Computed values

HSE06 predicts that Ba2AuGaN (P21/m) has a calculated Eg^SOC of 0.00 eV.
r²SCAN predicts that CaYb2O4 (calcium ytterbium oxide) (Pnma) (remark: the magnetic order is undecided) has a site magnetic moment (max.) of 0.93 Bohr magnetons, a Js of 0.25 T and a ferromagnetic stabilization energy relative to the lowest competing magnetic order of 0.0 meV per magnetic atom.